Simulation summary

[r2SCAN shifted to the HSE06 gap] orthorhombic Na4VO4(OH) (space group Pnma): a-axis refractive index at 589 nm = 1.71, refractive index at 589 nm for light polarized along b = 1.72, n (E ∥ c, λ = 589 nm) = 1.72